Computed values

formula	symmetry	system	experiment	method	remark	result
MnFe2Ge3	Cmmm	-	-	r²SCAN	-	cell parameter a 4.987 Å; unit-cell parameter b 8.678 Å; unit cell dimension c 4.101 Å; ρ_calc 7.194 g/cm^3; average distance from each atom to its closest neighbor 2.496 Å
Rh2Zn6Ga	C2/m	-	-	r²SCAN	-	g(EF) 0.29 per eV per atom
YMg₂ Laves phase	-	-	-	r²SCAN	-	SC gap 0.015 meV; λL 70 nm; coherence length ξ 3600 nm; electronic specific heat coefficient γ including electron-phonon enhancement 8.4 mJ/(K² mol of formula units); spin-summed Fermi-level DOS 0.87 per eV per atom; intraband plasma frequency Ωp 3.3 eV
hexagonal Na₂MgPb	P6₃/mmc	-	-	r²SCAN	may be too low, without LO-TO splitting	highest lattice vibrational frequency 244 cm^-1
orthorhombic CaIrSn	Pnma	-	-	r²SCAN	-	resistivity × MFP, worst axis 24.3 ×10⁻¹⁶ Ω m²
TeS2	R-3m	-	-	r2SCAN+rVV10	has imaginary modes	maximum imaginary frequency in the phonon spectrum (given as negative) -101 cm^-1; highest lattice vibrational frequency 306 cm^-1; highest zone-center longitudinal optical phonon frequency 301 cm^-1
tetragonal FeCoGaAl	I4̄m2	-	-	r²SCAN	-	unscreened free-carrier plasma energy ħω_p 3.33 eV; first (lowest) plasmon energy 18.59 eV; localised surface plasmon Q factor (−ε1/ε2) for 633 nm light 0.00; solar energy absorption of an opaque layer 48 %; visible light transmittance of a 10 nm film 27 %; energy width ΔE of the hyperbolic window 0.00 eV
tetragonal Y₈SnBi₅	I4̄	-	-	r2SCAN+rVV10	-	modulus of the Y atomic spin moment with SO coupling 0.31 Bohr magnetons; total spin moment M_spin with spin–orbit coupling (SOC) 5.06 μB per formula unit
fcc Co(100) on a tetragonal TaP(001) substrate	-	-	-	r2SCAN+rVV10	-	shortest interfacial contact distance 2.39 Å; ΔΦ (Co relative to TaP) -0.0863 eV
SrSi7N10	Pc	holes	-	r2SCAN with spin–orbit coupling	-	Seebeck coefficient α for a doping density of 1e+18/cm³ at 900 K 769 μV/K; Seebeck coefficient α for a doping density of 1e+19/cm³ at 900 K 571 μV/K; Seebeck coefficient α for a doping density of 1e+20/cm³ at 900 K 373 μV/K; Seebeck coefficient α for a doping density of 1e+21/cm³ at 900 K 180 μV/K
monoclinic BaAg₂SiTe₂S₂	C2	-	-	HSE06	-	theoretical band-gap energy 1.52 eV
rhombohedral Li₈IrO₆	R3̄	-	-	r²SCAN	-	net magnetic moment μ 0.00 μB per atom
tetragonal VMn₂Al₃	P4mm	-	-	r2SCAN with spin–orbit coupling	-	μ_orb of V (spins ∥ c) -0.019 Bohr magnetons; μ_orb of V (spins ∥ a) -0.019 Bohr magnetons
trigonal BaMgIrO₆	P312	-	-	r²SCAN	-	stiffness matrix element C11 142 GPa; stiffness matrix element C12 73.2 GPa; stiffness matrix element C13 45.6 GPa; stiffness matrix element C33 81.0 GPa; stiffness matrix element C44 28.8 GPa; stiffness matrix element C15 -15.2 GPa
trigonal TlMnSbCl₆	P312	-	-	r2SCAN+U+rVV10	-	thallium electric field gradient (Vzz) -1.88 ×10²¹ V/m²; EFG asymmetry parameter η at the Tl site 0.00; manganese electric field gradient (Vzz) -0.195 ×10²¹ V/m²; EFG asymmetry parameter η at the Mn site 0.00; size of the Mn NMR quadrupolar coupling CQ 1.56 MHz; position of the highest-frequency peak in the manganese NQR spectrum 0.467 MHz
trigonal KFeInH₆	P312	-	-	r²SCAN	-	size of the H NMR quadrupolar coupling CQ 0.073 MHz; position of the highest-frequency peak in the hydrogen NQR spectrum 0.062 MHz
MgY2SiN4	I-42m	-	-	r²SCAN	without LO-TO splitting	highest optical phonon frequency at Γ 748 cm^-1
chalcopyrite CuAlTe₂(110)/cubic ZnTe(110) heterojunction	-	-	-	r2SCAN+rVV10 with HSE06 band edges	-	valence band discontinuity ΔEv (positive if higher in CuAlTe₂) 0.166 eV; conduction band discontinuity ΔEc (positive if higher in CuAlTe₂) 0.243 eV
MoSe₂ monolayer/Ru(101̄1)	-	-	-	r2SCAN+rVV10 with HSE06 band edges	this method failed a lab check: a barrier's change between two contacts, against spectra	n-SBH 0.842 eV; p-SBH 0.963 eV
monoclinic Sr₂Ca₃Sb₄	P2₁/c	electrons as charge carriers	-	HSE06 with spin–orbit coupling	-	Seebeck coefficient α for a doping density of 1e+18/cm³ at 900 K -125 μV/K; Seebeck coefficient α for a doping density of 1e+19/cm³ at 900 K -206 μV/K; Seebeck coefficient α for a doping density of 1e+20/cm³ at 900 K -326 μV/K; Seebeck coefficient α for a doping density of 1e+21/cm³ at 900 K -142 μV/K
tetragonal Y₂Ag₂Au	I4/mmm	-	-	r²SCAN	-	N(EF) with SOC 0.53 per eV per atom
β-trigermanium tetranitride	-	(101̄0)-plane biaxial strain: -2%	Ge3N4 (amorphous): static permittivity = 8 (film, vapor deposited, average over growth temperatures)	PBEsol	-	static relative permittivity 10.3
rhombohedral CmHI₂	R3m	-	-	r2SCAN+rVV10	-	distance to the convex hull 0.0 meV per atom; E_coh 3.67 eV atom⁻¹; ρ_calc 7.57 g/cm^3; net magnetic moment 0.00 μB per formula unit; formation enthalpy with spin-orbit coupling -1.301 eV atom⁻¹
hexagonal SrCaAs₂	P6̄2m	-	-	r2SCAN+rVV10	-	distance to the convex hull 9 meV per atom; E_coh 3.86 eV atom⁻¹; ρ_calc 4.07 g/cm^3
monoclinic C₆F₄I₂	P2₁/c	(001)-plane biaxial strain: +1%	-	HSE06+D3	-	theoretical lowest direct bandgap 4.006 eV
tetragonal LuCu₂O₄	I4₁/a	-	-	HSE06	-	max. atomic moment 0.71 Bohr magnetons; magnetization 0.00 T
Ni2FePdO6	R3	(10-11) surface, ending in O over Fe, O and O	-	r²SCAN	-	electron work function 6.45 eV
orthorhombic Zr₂TaRu₆Zn₃	Cmmm	-	-	PBEsol	without LO-TO splitting	highest optical phonon frequency at Γ 238 cm^-1
hexagonal K₆MgO₄	P6₃mc	T = 300 K	-	r²SCAN	-	κph ∥ a 1.7 W/m·K; lattice thermal conductivity along [010] 1.7 W/m·K; phonon thermal conductivity parallel to c 2.0 W/m·K
orthorhombic MgGa₂GeN₄	Pmm2	using the MgGa₂SnN₄ cell parameters	-	HSE12	-	theoretical lowest direct bandgap 2.251 eV
Mn2Cl2BrI	R3m	-0.5% uniaxial strain along [0001]	-	rev-vdW-DF2	-	V/N 25.9 Å^3/atom
monoclinic Na₃YSc₂Se₆	C2/m	-	-	r²SCAN	-	ΔHf -1.89 eV atom⁻¹